Sr$_{5}$Ge$_{2}$Si (I4/mcm, no. 140) by r²SCAN => Ge-site V$_{zz}$ 11.1 ×10²¹ V/m², asymmetry parameter of the electric field gradient at Ge 0.13, magnitude of C$_{Q}$(Ge) 52.4 MHz, position of the highest-frequency peak in the germanium NQR spectrum 8.72 MHz, Si-site V$_{zz}$ -0.40 ×10²¹ V/m², asymmetry parameter of the electric field gradient at Si 0.00
monolayer WSe$_{2}$ covered by a-MgSiO$_{3}$ by r2SCAN with hybrid band edges (remark: a learned potential made the glass; this method failed its lab check) => conduction band offset of MgSiO$_{3}$ with respect to WSe$_{2}$ 2.316 eV, valence band offset of WSe$_{2}$ with respect to MgSiO$_{3}$ 3.781 eV
ZrAuF$_{6}$ (P-1, no. 2) by r2SCAN+rVV10 => occupation n_5d per Au atom 9.1, occupied Au 5d band centre relative to the VBM -1.94 eV, occupation n_4d per Zr atom 1.5, occupied Zr 4d band centre relative to the VBM -4.43 eV, occupation n_2p per F atom 5.6, occupied F 2p band centre relative to the VBM -3.62 eV
In$_{2}$CaO$_{4}$ (Fd-3m, no. 227), point defect v$_{\mathrm{In}}$ by r2SCAN with HSE06 band edges => unpaired electron number in the q = -2 state 1, unpaired electron number in the q = -3 state 0.00